Computed values

HSE06 run on PbZn11Mo12O48 (space group C2) finished: unit cell volume = 1812 Å³, number of formula units Z = 2
HSE06 run on cubic perovskite RbUO3 finished: unit cell volume (5 atoms) = 80.43 Å³
PBE run on wurtzite indium antimonide (space group P6_3mc) finished: unit cell volume (4 atoms) = 144.4 Å³
r2SCAN run on MoRh3Co2 (space group P-6m2) finished: unit cell volume = 79.94 Å³, number of atoms in the cell = 6, volume per atom = 13.32 Å³
r²SCAN+rVV10 run on CaHPO4·2H2O (space group Cc) finished: unit cell volume = 475.3 Å³, number of formula units Z = 4
LDA run on FePb2C6N6 (space group P-3) finished: unit cell volume (Z = 1) = 228.7 Å³
r2SCAN run on ThPtGe (space group F-43m) finished: unit cell volume = 281.3 Å³, number of atoms in the cell = 12
r²SCAN+D3(BJ)-ATM run on Sc5Al3N8 (space group Immm) finished: unit cell volume = 328.7 Å³, number of formula units Z = 2
rev-vdW-DF2 run on TiSiC2 (space group R3m) finished: unit cell volume (hexagonal axes) = 281.8 Å³, number of formula units Z = 6
r²SCAN+rVV10 run on CaSn3Te4 (space group Cmmm) finished: unit cell volume (Z = 2) = 513.4 Å³
MACE-MPA-0 (machine-learned potential) run on SnMnO4 (space group P2_1/c) finished: unit cell volume = 134.0 Å³, number of formula units Z = 2
HSEsol run on spinel ZnGa2O4 (space group Fd-3m) finished: unit cell volume (56 atoms) = 564.5 Å³
PET-OMat-S (machine-learned potential) run on rock-salt calcium telluride finished: unit cell volume = 262.1 Å³, number of formula units Z = 4
r2SCAN run on Nd2TiO5 (space group Pnma) finished: unit cell volume = 474.6 Å³, number of atoms in the cell = 32
r2SCAN run on Sc8ZnC4 (space group C2/m) finished: unit cell volume = 443.8 Å³, number of atoms in the cell = 26
PBEsol run on Sn3P2Se6 (space group P-3) finished: unit cell volume = 291.1 Å³, number of formula units Z = 1, volume per atom = 26.46 Å³
rVV10 run on Mg2SeI2 (space group P-3m1) finished: unit cell volume = 144.5 Å³, number of formula units Z = 1
PBEsol run on LiTiRhGe (space group F-43m) finished: unit cell volume = 213.8 Å³, number of formula units Z = 4, volume per atom = 13.36 Å³
B3PW91 run on CdInSbS (space group R3m) finished: unit cell volume (hexagonal axes) = 367.4 Å³, number of atoms in the cell = 12, volume per atom = 30.61 Å³
LDA run on silicon monoselenide (SiSe) (space group C2/m) finished: unit cell volume (8 atoms) = 198.6 Å³
PBE run on cesium hexabromotungstate(IV) (Cs2WBr6) (space group Fm-3m) finished: unit cell volume = 1353 Å³, number of atoms in the cell = 36
LDA run on ScAsO3 (space group R3m) finished: unit cell volume (hexagonal axes, 15 atoms) = 208.6 Å³
PET-OMATPES (a learned potential that was trained on r²SCAN), at its own relaxed structure and not DFT's run on YNiAl (space group P-62m) finished: unit cell volume = 162.3 Å³, number of atoms in the cell = 9
r²SCAN+U run on NaCoTaO4 (space group Pc) finished: unit cell volume (Z = 10) = 833.0 Å³
r2SCAN run on HfTi2SnC4 (space group P3m1) finished: unit cell volume (8 atoms) = 115.0 Å³
r2SCAN run on Sr5Ga2As (space group I4/mcm) finished: unit cell volume (32 atoms) = 1061 Å³
LDA run on Cd6SSe5 (space group Cm) finished: unit cell volume (Z = 2) = 648.2 Å³
SevenNet-0 (machine-learned potential) run on Li2PbSnS2Se2 (space group C2) finished: unit cell volume = 394.5 Å³, number of formula units Z = 2
SCAN run on LiCu3TiS4 (space group P-43m) finished: unit cell volume (9 atoms) = 162.4 Å³
PBEsol run on YIG (Y3Fe5O12) (space group Ia-3d) finished: unit cell volume = 1835 Å³, number of atoms in the cell = 160, volume per atom = 11.47 Å³
PBE+D3(BJ) run on wurtzite ZnSe (space group P63mc) finished: unit cell volume = 91.55 Å³, number of formula units Z = 2
PET-OMat-S (machine-learned potential) run on AlN (space group F-43m) finished: unit cell volume = 85.31 Å³, number of atoms in the cell = 8